Simulation summary

According to r²SCAN, iron mononitride (FeN) (P42/mmc, #131) has a density of 5.62 g/cm^3, an energy relative to competing phases of 252 meV per atom, a cohesive energy of the solid of 4.61 eV atom⁻¹ and a total DOS at the Fermi energy of 0.47 per eV per atom.
According to r2SCAN+U, MnFeSiO4 (Imma) has a density of 4.70 g/cm^3 and an energy relative to competing phases of 41 meV per atom. In experiments on MnFeSiO4 (olivine, Pnma), the density is 4.249 g/cm³ (298 K, X-ray diffraction).
At the PBE level, Ti2VSi4Sb2 (Cmcm, #63) shows a density of 5.68 g/cm^3, a cohesive energy of the solid of 4.84 eV atom⁻¹ and a total DOS at the Fermi energy of 0.32 per eV per atom.
At the r²SCAN level, SnF3 (I4/mmm) shows a density of 4.95 g/cm^3, an energy relative to competing phases of 122 meV per atom and a cohesive energy of the solid of 3.96 eV atom⁻¹.
According to r²SCAN, tetragonal diiron boride (I4/mcm, #140) has a density of 7.41 g/cm^3, an energy relative to competing phases of -28 meV per atom, a cohesive energy of the solid of 5.42 eV atom⁻¹ and a total DOS at the Fermi energy of 0.50 per eV per atom. Experiment gives it a density of 7.3 g/cm³ (298 K).
At the r²SCAN level, Na2CaZnAs2 (Pmc21) shows a density of 3.81 g/cm^3 and a cohesive energy of the solid of 2.74 eV atom⁻¹.
According to r2SCAN+rVV10, Sr3PtZn2Ge3 (P-6m2, #187) has a density of 6.16 g/cm^3, a cohesive energy of the solid of 3.76 eV atom⁻¹ and a total DOS at the Fermi energy of 0.556 per eV per atom.
According to r²SCAN, HfCoGa (P-62m, #189) (without spin polarization) has a density of 11.38 g/cm^3, a cohesive energy of the solid of 5.13 eV atom⁻¹ and a total DOS at the Fermi energy of 0.664 per eV per atom.